tetragonal YSi2(001) grown on TiW(100) [bcc (100)] was studied in r2SCAN+rVV10, where its ideal work of separation equals 3.97 J/m^2, its minimum atom–atom distance between film and substrate equals 2.45 Å and its contact potential across the interface equals 0.728 eV.
Within DFT-r2SCAN, Ru6Ti5Sb [Immm] is found to have a nearest-neighbour Ti–Ru distance of 2.64 Å and a nearest-neighbour Ru–Sb distance of 2.69 Å.
RuTa2 [P-3m1] was studied in DFT-r2SCAN, where its basal-plane resistivity due to electron-phonon scattering at 300 K equals 12.78 micro-ohm cm, its phonon contribution to the c-axis resistivity at 300 K equals 11.00 micro-ohm cm, its λ equals 0.262 and its electron mean free path at 300 K equals 15.19 nm.
MoW2Se3STe2 [P1] (ordered, space group P1, 46% unlike pairs) was studied in optB86b-vdW (remark: doubtful: it includes the strain energy of another functional's geometry), where its total energy minus that of the Cm configuration in which 42% of pairs are unlike equals 4.683 meV atom⁻¹.
Ag was studied in MACE-MPA-0 (machine-learned potential), where its shear modulus (VRH average) equals 26.23 GPa, its Hill-averaged Young's modulus equals 71.14 GPa, its elastic constant C11 equals 100.3 GPa, its elastic constant C12 equals 73.50 GPa, its elastic constant C44 equals 40.98 GPa and its νH equals 0.356. When Ag (Fm-3m) is measured, the shear modulus is 29 GPa (fcc), the Young's modulus is 83 GPa (bulk reference value), the C11 is 122 GPa (cubic, single crystal, 298 K, adiabatic), the C12 is 89.7 GPa (single crystal, 293 K, isothermal), the C44 is 46 GPa (fcc, single crystal) and the Poisson's ratio is 0.38 (298 K).
Within DFT-r2SCAN, Hf2ZrSi2 [P4/mbm] is found to have a shear modulus of 99.3 GPa, a tensile modulus of 242 GPa, a Poisson coefficient of 0.22, a mass per unit volume of 9.21 g/cm^3, a hydrostatic bulk modulus of 143 GPa and a universal elastic anisotropy (AU) of 0.36.
Within DFT-r2SCAN, Y on the Ti site complexed with N on the O site in anatase (TiO2) (remark: N_O–Y_Ti(+4) has rearranged away from the named sites; N_O–Y_Ti(+4) may not be converged; the host may rearrange around N_O–Y_Ti(+4)) is found to have a metastable E(5+/4+) - E_VBM of 0.05 eV and a metastable E(4+/3+) - E_VBM of 1.32 eV.
Within DFT-r2SCAN, the langasite-type TaGa3Ba3Si2O14 (11-20) surface (terminated by 2 Ba, with 2 O beneath and, on the other side, Ga-terminated, with 2 O beneath) is found to have a mean surface energy γ of 1.37 J/m^2 and an average isotropic surface stress (positive = tensile) of 0.1 N/m.
Within PBEsol on HSE06 bands, n-type carriers in spinel Co2MgO4 is found to have an all-valley density-of-states mass m_DOS at 300 K of 3.0 m_e, an effective density of states N_eff at 300 K of 13 ×10¹⁹ per cm³, a model-predicted Seebeck coefficient α at a doping level of 1e18 cm⁻³ and T = 300 K of -580 μV K⁻¹, a modeled (S²σ)_max at 300 K of 47 μW/(cm K²), an optical dielectric constant of 5.30 and a static dielectric constant ε0 of 8.4.
La2Ba2Se5 [Cmce] (at a temperature of 300 K) was studied in r2SCAN+rVV10, where its lattice contribution to the thermal conductivity along a within one grain of size 100 nm equals 1.0 W/m-K, its lattice thermal conductivity along the b axis within a single 100 nm grain equals 0.98 W/m-K and its lattice thermal conductivity κL of an individual 100 nm crystallite along the c axis equals 1.2 W/m-K.
VN [I4_1md] was studied in DFT-r2SCAN, where its centroid of the phonon DOS equals 476 1/cm, its Debye temperature from the mean lattice vibrational frequency equals 912 K, its largest frequency gap in the phonon band structure equals 35 1/cm, its zero-point energy (ZPE) equals 88.4 meV atom⁻¹ and its specific heat capacity at constant volume cV (T = 298 K) equals 0.502 J g⁻¹ K⁻¹. Measurements on VN (NaCl type, Fm-3m) find a Debye temperature of 527 K (298 K, diffraction, X-ray Debye-Waller factors).
Within DFT-HSE06, NbVMo2 [P4/mmm] is found to have a bulk modulus K of 241 GPa.
Within r2SCAN+rVV10, C5H9N2O8Sm [C2221] (remark: 4f levels left out) is found to have an E_hull of 131 meV atom⁻¹ and a mass per unit volume of 2.35 g/cm^3.
Within r2SCANh, Nb18O19 [P4/mmm] is found to have a mass per unit volume of 7.24 g/cm^3 and an energy relative to competing phases of 30 meV atom⁻¹.
Within r2SCAN with HSE06's shift, amorphous Mg31Al30Si26B13 oxide (remark: a learned potential made the glass) is found to have a calculated optical gap E_opt from Tauc extrapolation of 5.866 eV and a refractive index at 633 nm of 1.596.
Within DFT-r2SCAN, PtCaGe3 [I4mm] is found to have a 400–700 nm absorption cross section per volume of a sphere in water in the small-particle limit of 13 μm²/μm³ and a 700–1350 nm absorption cross section per volume of a sphere in water in the small-particle limit of 5.1 μm²/μm³.